Computed values

Q: What does r²SCAN+rVV10 give for C15H15ClF3NO3S [P-1]?
A: The zz component of the N electric-field-gradient tensor in its principal axis system is -6.97 ×10²¹ V/m², the quadrupole asymmetry parameter for nitrogen is 0.41, the N quadrupolar coupling magnitude is 3.44 MHz, the highest ν_NQR(N) is 2.93 MHz, the zz component of the S electric-field-gradient tensor in its principal axis system is 16.6 ×10²¹ V/m² and the quadrupole asymmetry parameter for sulfur is 0.58.

Q: What does hybrid DFT (HSE06) give for Cl on O's site in amorphous Ta2O5 (mean over sites, Fermi level at the valence band's top, against Cl2 molecules and O2 molecules) (remark: this method failed its lab check; a learned potential made the glass; the carrier often lies away from the defect)?
A: The formation energy in charge state -1 is 8.21 eV.

Q: What does DFT (r2SCAN) give for Cr4Rh3Pt [Pmma]?
A: The ⟨q_Bader⟩(Cr) is 0.85 e, the ⟨q_Bader⟩(Rh) is -0.75 e and the ⟨q_Bader⟩(Pt) is -1.13 e.

Task: estimate the r²SCAN shifted to the HSE06 gap result for Li2HfF6 [P-31m].
Answer: zero-frequency electronic refractive index 1.49, high-frequency dielectric constant 2.22, n(589 nm) 1.50, long-wavelength refractive-index anisotropy 0.005, birefringence Δn at 589 nm 0.005 and Abbe number V_d 99

Task: estimate the DFT (r2SCAN) result for Fe6ZnGe [P4/mmm] (+1.6% biaxial strain in the (001) plane).
Answer: lowest ω_opt(Γ) (< 0 if imaginary) 159.8 1/cm

Task: estimate the AM05 result for Tl2BiP2S7 [C2/c].
Answer: calculated direct band gap 2.13 eV

Task: estimate the r²SCAN+rVV10 result for amorphous In89Hf11 oxide (remark: a learned potential made the glass).
Answer: harmonic lattice specific heat C_V at 500 K 0.397 J/g·K and harmonic lattice specific heat C_V at 600 K 0.407 J/g·K

Q: What does r²SCAN+rVV10 give for Si3Ge(112) [diamond structure (110)] on a Si(110) substrate?
A: The interface separation work (W_sep) is 3.60 J/m², the shortest cross-interface distance d_min is 2.35 Å and the interface dipole is 0.00 eV.

Task: estimate the DFT (r2SCAN) result for SrGa2As2 [P63/mmc].
Answer: centre of gravity of the occupied As 4p states with respect to the top of the valence band -3.35 eV

Task: estimate the DFT (r2SCAN) result for Mg4Ag2ZnGa2 [P-1].
Answer: stiffness coefficient c11 92.1 GPa, stiffness coefficient c12 48.9 GPa, stiffness coefficient c13 46.2 GPa, stiffness coefficient c22 105 GPa, stiffness coefficient c23 38.3 GPa and stiffness coefficient c33 88.0 GPa

Task: estimate the hybrid DFT (HSE06) result for Ba2PdO2F2 [I4/mmm].
Answer: calculated direct band gap 1.66 eV

Q: What does DFT (r2SCAN) give for Ta5Ru [P4/mmm]?
A: The shear modulus is 85.3 GPa, the Young's modulus E is 227 GPa, the Poisson's ratio is 0.33, the mass density is 16.2 g cm⁻³, the bulk modulus is 225 GPa and the universal elastic anisotropy (A_U) is 0.09.

Task: estimate the PET-OMAD-S (machine-learned potential) result for SrCaPd2Cd4Si2 [C2].
Answer: lowest ω_opt(Γ) (< 0 if imaginary) 50.36 1/cm

Q: What does DFT (r2SCAN) give for ordered ZrGe0.5Si0.5 [P21/m]?
A: The shear modulus is 87.4 GPa, the Young's modulus E is 217 GPa, the Poisson's ratio is 0.24, the mass density is 6.45 g cm⁻³, the bulk modulus is 140 GPa and the universal elastic anisotropy (A_U) is 0.46.

Task: estimate the DFT (r2SCAN) result for crystalline Zr3ScN4 on amorphous ZrO2 (remark: a learned potential made the glass).
Answer: vacuum work function of the separated metal slab 2.191 eV and W_sep (unrelaxed) 2.455 J/m²

Q: What does DFT (r2SCAN) give for the (0001) surface of Ti4SiN3 [P63/mmc] (ending in Si over Ti)?
A: The work function is 5.7 eV.

Task: estimate the DFT (r2SCAN) result for L12 Ni3Pd [Pm-3m].
Answer: mean atoms-in-molecules (AIM) basin volume for Ni 10.8 Å^3 and mean atoms-in-molecules (AIM) basin volume for Pd 14.7 Å^3

Task: estimate the r²SCAN+rVV10 result for BaIrAuSb2 [P4/nmm].
Answer: number of electrons in occupied 5s states per Sb atom 1.7, mean energy of the filled antimony 5s states measured from the Fermi level -9.77 eV, number of electrons in occupied 5p states per Sb atom 3.7 and mean energy of the filled antimony 5p states measured from the Fermi level -3.45 eV

Task: estimate the HSE06+SOC result for black P [Cmce].
Answer: intrinsic thermopower at room temperature with a scattering rate proportional to the density of states -108 uV/K, intrinsic thermopower at 600 K with a scattering rate proportional to the density of states 18 uV/K and intrinsic thermopower at 900 K with a scattering rate proportional to the density of states 80 uV/K

Task: estimate the r²SCAN with HSE06 band edges result for Tm on Y's site in YOF [P21/c] (in the growth that favours it most) (remark: further charges may be stable).
Answer: defect formation enthalpy with the Fermi energy at midgap 0.12 eV

Q: What does DFT (r2SCAN) give for BaHfZn4 [P6/mmm]?
A: The optical absorption per unit volume of a small spherical particle in water between 400 and 700 nm is 19 μm²/μm³ and the optical absorption per unit volume of a small spherical particle in water between 700 and 1350 nm is 6.4 μm²/μm³.

Task: estimate the hybrid DFT (HSE06) result for CsTi2Cl7 [P21/m].
Answer: calculated band-gap energy 2.8 eV

Q: What does r²SCAN+SOC give for electrons in CdI2-type MgI2 [P-3m1]?
A: The S (300 K, doping 1e+18 cm⁻³) is -582 uV/K, the S (300 K, doping 1e+19 cm⁻³) is -385 uV/K, the S (300 K, doping 1e+20 cm⁻³) is -197 uV/K and the S (300 K, doping 1e+21 cm⁻³) is -54 uV/K.

Q: What does r²SCAN with HSE06 band edges give for a missing N atom in Al11O15N [P1] (in the growth that favours it most) (remark: further charges may be stable)?
A: The defect formation energy of the +3 charge state for E_F at the valence band edge is -5.53 eV, the defect formation energy of the +2 charge state for E_F at the valence band edge is -3.83 eV, the defect formation energy of the +1 charge state for E_F at the valence band edge is -2.12 eV, the defect formation energy of the 0 charge state for E_F at the valence band edge is 3.19 eV and the defect formation energy of the -1 charge state for E_F at the valence band edge is 9.06 eV.

Task: estimate the LMBJ result for BaSrSe2O8 [P-3m1].
Answer: conduction-band effective mass 0.67 m_0

Q: What does rev-vdW-DF2 give for a nanosheet of FeCl2?
A: The electronic density of states near the Fermi level (within about 0.2 eV) is 0.804 states/eV per atom, the spin polarization P close to the Fermi level is -100 % and the maximum spin magnetic moment on a single atom is 3.499 Bohr magnetons.

Q: What does r²SCAN with HSE06 band edges give for Cl incorporated on the S sublattice in NaLuS2 [R-3m] (in the growth that favours it most) (remark: further charges may be stable)?
A: The defect formation enthalpy with the Fermi energy at midgap is -0.67 eV.

Q: What does r²SCAN+rVV10 give for the Sr3Al2Bi4(100) surface [C2/c] (top layer half a layer of Sr, then Bi, from the bulk band edges)?
A: The surface ionization potential is 2.1 eV.

Q: What does DFT (r2SCAN) give for LaMgAu4Zn2 [R-3m] (remark: metallic, and in good metals electrons carry most of the heat)?
A: The B/G is 3.20, the P-wave velocity V_P is 3.36 km/s, the speed of sound (transverse waves) is 1.58 km/s, the average acoustic velocity is 1.78 km/s, the Debye temperature T_D is 197 K and the minimum phonon thermal conductivity is 0.50 W m⁻¹ K⁻¹.

Q: What does DFT (r2SCAN) give for GaCrTi3Se8 [R3m]?
A: The magnetization M is 0.0 μB/atom.

Q: What does DFT (r2SCAN) give for Y6Rh5In [Immm]?
A: The 450 nm reflectance is 37 %, the 550 nm reflectance is 38 %, the 633 nm reflectance is 50 % and the 650 nm reflectance is 53 %.

Task: estimate the PET-OMat-S (machine-learned potential) result for In2Ga3Al3As8 [P3m1].
Answer: stiffness matrix element C44 28.51 GPa, Hill-averaged Poisson ratio 0.263, empirically estimated Vickers hardness 5.010 GPa, polycrystalline longitudinal elastic wave velocity v_l 4.720 km/s, polycrystalline shear wave velocity 2.678 km/s and Debye temperature (elastic) 302.7 K